DFT results

With r2SCAN with HSE06 band edges, we obtain for O vacancy in Bi2W2O9 (space group Pbcn) (site 8d at 0.25 0.01 0.41, in the growth that favours it most) a midgap formation energy of -0.53 eV. With r2SCAN meta-GGA, we obtain for Pt9Zn2Ga (space group No. 123) a wavelength at the reflectance minimum of 660 nm and a R_min at the reflectivity dip of 56 %. With r2SCAN meta-GGA, we obtain for Ce2Zn5Sn (space group No. 63) a saturation magnetization of 0.15 T and a spin polarization at EF of 31 %. Calculations on PbZn3TeSe2S (space group Pm) with HSE06 hybrid DFT yield a calculated bandgap of 1.79 eV. Calculations on SnSi5C6 (space group No. 156) with PET-OMat-S+D3(BJ) (machine-learned potential) yield a bulk modulus of 195 GPa. With r2SCAN+rVV10, we obtain for KNdTe4 (space group No. 125) a mean on-site interatomic force constant (IFC) for K of 27 N/m, a mean on-site interatomic force constant (IFC) for Nd of 105 N/m and a mean on-site interatomic force constant (IFC) for Te of 82 N/m. With r2SCAN+D3(BJ), we obtain for SnPtS4 (space group No. 164) a calculated maximum bandgap in the neighbourhood of the Fermi energy of 0.682 eV and a calculated HOMO-LUMO energy gap ΔEHL of 0.682 eV. With r2SCAN meta-GGA, we obtain for RbIn(SO4)2 (space group No. 12) a calculated bandgap of 4.82 eV.